Compound & Symmetry & System & Functional & Result \\
\hline
YAu$_{4}$Zn$_{2}$ & I4/mmm, No. 139 & - & r²SCAN & interband ε2 (3 eV) 12; interband ε2 (5 eV) 5.9 \\
α-Na$_{2}$UO$_{4}$ & - & at 300 K & r²SCAN & frequency below which heat is carried (50%) 80 cm-1; frequency below which heat is carried (90%) 401 cm-1 \\
Ti2MnRh2CuAl2 & P-4m2 & - & r²SCAN & mean interband ε2 from 800 to 2500 nm 24 \\
YInGeS$_{4}$ & P2$_{1}$, No. 4 & - & r2SCAN+rVV10 & bulk over shear modulus 1.63; longitudinal sound speed 3.63 km/s; transverse sound speed 2.11 km/s; mean sound speed 2.34 km/s; Debye temperature 240 K; minimum lattice thermal conductivity 0.52 W/(m K) \\